Ca3Cu7Ag2 (R-3m) / r2SCAN / unit cell volume (hexagonal axes) 609.5 Å³ / number of atoms in the cell 36
NaRuO2 (R-3m) / PBE / conventional cell volume (hexagonal axes, Z = 3) 133.6 Å³
NiFe2Br6Cl2 (P-3) / r2SCAN+U+rVV10 / cell volume V (Z = 1) 325.2 Å³
HfTiSn (P63/mmc) / PBEsol / volume of the conventional unit cell (6 atoms) 117.1 Å³
BaHfC2 (R3m) / PBEsol / conventional cell volume (hexagonal axes, Z = 3) 253.7 Å³
Ag3TeI (R3) / r2SCAN+rVV10 / cell volume (hexagonal axes, Z = 3) 393.3 Å³
InNbP2Br2 (Pm) / PBE+D3(BJ) / unit cell volume 148.4 Å³ / number of formula units Z 1 / volume per atom 24.73 Å³
Cu3PtTe2I3 (P-3m1) / r2SCAN+rVV10 / cell volume (Z = 2) 473.2 Å³